- zinc-blende cadmium selenide: r²SCAN+rVV10 and r²SCAN vibrational frequency with the highest IR intensity 168 cm⁻¹, highest infrared intensity among the vibrational modes 316 km/mol, total infrared intensity 316 km/mol, wavenumber of the highest-lying longitudinal polar phonon 206 cm⁻¹ [observed: zone-centre LO phonon = 209 cm⁻¹ (zincblende, 300 K)]
- magnesium sulfide (R3m): r2SCAN meta-GGA vibrational frequency with the highest IR intensity 338 cm⁻¹, highest infrared intensity among the vibrational modes 402 km/mol, total infrared intensity 762 km/mol, wavenumber of the highest-lying longitudinal polar phonon 434 cm⁻¹ [observed: MgS (NaCl type, Fm-3m): zone-centre LO phonon = 430 cm⁻¹]
- BaSc$_2$O(BO$_3$)$_2$ (R32): r2SCAN meta-GGA vibrational frequency with the highest IR intensity 1231 cm⁻¹, highest infrared intensity among the vibrational modes 6524 km/mol, total infrared intensity 11786 km/mol, wavenumber of the highest-lying longitudinal polar phonon 1357 cm⁻¹
- TlHoS$_2$ (R$\bar{3}$m): r²SCAN+rVV10 and r²SCAN vibrational frequency with the highest IR intensity 179 cm⁻¹, highest infrared intensity among the vibrational modes 1250 km/mol, total infrared intensity 1926 km/mol, wavenumber of the highest-lying longitudinal polar phonon 293 cm⁻¹
- LaWBO$_6$ (P2$_1$): r2SCAN meta-GGA vibrational frequency with the highest IR intensity 1396 cm⁻¹, highest infrared intensity among the vibrational modes 1428 km/mol, total infrared intensity 8566 km/mol, wavenumber of the highest-lying longitudinal polar phonon 1466 cm⁻¹
- RbBiF6 (R-3): r2SCAN meta-GGA vibrational frequency with the highest IR intensity 543 cm⁻¹, highest infrared intensity among the vibrational modes 427 km/mol, total infrared intensity 1033 km/mol, wavenumber of the highest-lying longitudinal polar phonon 582 cm⁻¹
- Ag2Mo2O7 (P-1): r2SCAN meta-GGA vibrational frequency with the highest IR intensity 549 cm⁻¹, highest infrared intensity among the vibrational modes 2654 km/mol, total infrared intensity 9591 km/mol, wavenumber of the highest-lying longitudinal polar phonon 943 cm⁻¹
- chromium(III) fluoride (R$\bar{3}$c): PBEsol+U vibrational frequency with the highest IR intensity 519 cm⁻¹, highest infrared intensity among the vibrational modes 984 km/mol, total infrared intensity 1766 km/mol, wavenumber of the highest-lying longitudinal polar phonon 694 cm⁻¹
- Pb$_3$Zn$_3$WO$_6$(PO$_4$)$_2$ (P321): r2SCAN meta-GGA vibrational frequency with the highest IR intensity 498 cm⁻¹, highest infrared intensity among the vibrational modes 2774 km/mol, total infrared intensity 18851 km/mol, wavenumber of the highest-lying longitudinal polar phonon 1105 cm⁻¹
- UGeO4 (I41/a): r²SCAN+U and HSE06 vibrational frequency with the highest IR intensity 667 cm⁻¹, highest infrared intensity among the vibrational modes 1816 km/mol, total infrared intensity 5789 km/mol, wavenumber of the highest-lying longitudinal polar phonon 806 cm⁻¹
- C$_{10}$H$_{16}$Li$_4$N$_2$O$_{10}$ (P$\bar{1}$): r²SCAN+rVV10 and r²SCAN vibrational frequency with the highest IR intensity 3302 cm⁻¹, highest infrared intensity among the vibrational modes 3618 km/mol, total infrared intensity 16458 km/mol, wavenumber of the highest-lying longitudinal polar phonon 3721 cm⁻¹
- CaMnP4O12 (C2/c): r²SCAN+U and HSE06 vibrational frequency with the highest IR intensity 1272 cm⁻¹, highest infrared intensity among the vibrational modes 1945 km/mol, total infrared intensity 12655 km/mol, wavenumber of the highest-lying longitudinal polar phonon 1349 cm⁻¹
- (NH$_4$)$_2$VOF$_4$ (Pna2$_1$): r²SCAN+U+rVV10 and HSE06 vibrational frequency with the highest IR intensity 3282 cm⁻¹, highest infrared intensity among the vibrational modes 1012 km/mol, total infrared intensity 10644 km/mol, wavenumber of the highest-lying longitudinal polar phonon 3460 cm⁻¹
- Al$_2$GeTe (I$\bar{4}$2d): r²SCAN+rVV10 and r²SCAN vibrational frequency with the highest IR intensity 298 cm⁻¹, highest infrared intensity among the vibrational modes 378 km/mol, total infrared intensity 1170 km/mol, wavenumber of the highest-lying longitudinal polar phonon 404 cm⁻¹
- lutetium sulfide (R$\bar{3}$c): r2SCAN meta-GGA vibrational frequency with the highest IR intensity 236 cm⁻¹, highest infrared intensity among the vibrational modes 980 km/mol, total infrared intensity 2519 km/mol, wavenumber of the highest-lying longitudinal polar phonon 338 cm⁻¹
- CaCuScTeSe2 (Cmcm): r2SCAN meta-GGA vibrational frequency with the highest IR intensity 166 cm⁻¹, highest infrared intensity among the vibrational modes 874 km/mol, total infrared intensity 2365 km/mol, wavenumber of the highest-lying longitudinal polar phonon 271 cm⁻¹
- SrAu$_2$S$_4$ (I4$_1$/a): r2SCAN meta-GGA vibrational frequency with the highest IR intensity 354 cm⁻¹, highest infrared intensity among the vibrational modes 156 km/mol, total infrared intensity 698 km/mol, wavenumber of the highest-lying longitudinal polar phonon 360 cm⁻¹
- CaAgF$_5$ (P$\bar{1}$): r²SCAN and HSE06 vibrational frequency with the highest IR intensity 515 cm⁻¹, highest infrared intensity among the vibrational modes 327 km/mol, total infrared intensity 2009 km/mol, wavenumber of the highest-lying longitudinal polar phonon 649 cm⁻¹
- NiRh2F12 (P-1): r²SCAN+U+rVV10 and HSE06 vibrational frequency with the highest IR intensity 567 cm⁻¹, highest infrared intensity among the vibrational modes 1093 km/mol, total infrared intensity 3983 km/mol, wavenumber of the highest-lying longitudinal polar phonon 726 cm⁻¹
- Ag2HgGeSeS3 (Cm): r2SCAN meta-GGA vibrational frequency with the highest IR intensity 345 cm⁻¹, highest infrared intensity among the vibrational modes 506 km/mol, total infrared intensity 2106 km/mol, wavenumber of the highest-lying longitudinal polar phonon 384 cm⁻¹
- Fe$_2$CrTi$_3$(PO$_4$)$_6$ (P1): r²SCAN+U and HSE06 vibrational frequency with the highest IR intensity 947 cm⁻¹, highest infrared intensity among the vibrational modes 5169 km/mol, total infrared intensity 41010 km/mol, wavenumber of the highest-lying longitudinal polar phonon 1252 cm⁻¹
- ε-gallium selenide: r²SCAN+rVV10 and r²SCAN vibrational frequency with the highest IR intensity 213 cm⁻¹, highest infrared intensity among the vibrational modes 225 km/mol, total infrared intensity 282 km/mol, wavenumber of the highest-lying longitudinal polar phonon 252 cm⁻¹
- zinc selenate (Cmcm): r2SCAN meta-GGA vibrational frequency with the highest IR intensity 765 cm⁻¹, highest infrared intensity among the vibrational modes 788 km/mol, total infrared intensity 2907 km/mol, wavenumber of the highest-lying longitudinal polar phonon 952 cm⁻¹
- Ca4SbAsO (I4mm): r2SCAN meta-GGA vibrational frequency with the highest IR intensity 378 cm⁻¹, highest infrared intensity among the vibrational modes 1413 km/mol, total infrared intensity 3930 km/mol, wavenumber of the highest-lying longitudinal polar phonon 422 cm⁻¹
- Pd(BF4)F (P4/n): r²SCAN and HSE06 vibrational frequency with the highest IR intensity 1016 cm⁻¹, highest infrared intensity among the vibrational modes 1947 km/mol, total infrared intensity 3184 km/mol, wavenumber of the highest-lying longitudinal polar phonon 1140 cm⁻¹
- high-barium disilicate: r2SCAN meta-GGA vibrational frequency with the highest IR intensity 1000 cm⁻¹, highest infrared intensity among the vibrational modes 643 km/mol, total infrared intensity 5399 km/mol, wavenumber of the highest-lying longitudinal polar phonon 1182 cm⁻¹
- MgGaAlTe4 (I-4): r²SCAN+rVV10 and r²SCAN vibrational frequency with the highest IR intensity 317 cm⁻¹, highest infrared intensity among the vibrational modes 503 km/mol, total infrared intensity 1715 km/mol, wavenumber of the highest-lying longitudinal polar phonon 332 cm⁻¹
- cubic Pb2NdAl3O8 (lead neodymium aluminum oxide) (Pn-3m): r2SCAN meta-GGA vibrational frequency with the highest IR intensity 339 cm⁻¹, highest infrared intensity among the vibrational modes 4557 km/mol, total infrared intensity 9729 km/mol, wavenumber of the highest-lying longitudinal polar phonon 936 cm⁻¹
- SnNbMoO$_6$ (P4$_2$nm): r²SCAN+U and HSE06 vibrational frequency with the highest IR intensity 383 cm⁻¹, highest infrared intensity among the vibrational modes 3624 km/mol, total infrared intensity 11456 km/mol, wavenumber of the highest-lying longitudinal polar phonon 768 cm⁻¹
- MnInAlS4 (I-4): r²SCAN and HSE06 vibrational frequency with the highest IR intensity 416 cm⁻¹, highest infrared intensity among the vibrational modes 980 km/mol, total infrared intensity 2477 km/mol, wavenumber of the highest-lying longitudinal polar phonon 464 cm⁻¹
- YVO3 (Pnma): PBEsol+U vibrational frequency with the highest IR intensity 451 cm⁻¹, highest infrared intensity among the vibrational modes 876 km/mol, total infrared intensity 4675 km/mol
- Ba4SbAsO (I4mm): r²SCAN+rVV10 and r²SCAN vibrational frequency with the highest IR intensity 239 cm⁻¹, highest infrared intensity among the vibrational modes 1320 km/mol, total infrared intensity 3226 km/mol, wavenumber of the highest-lying longitudinal polar phonon 288 cm⁻¹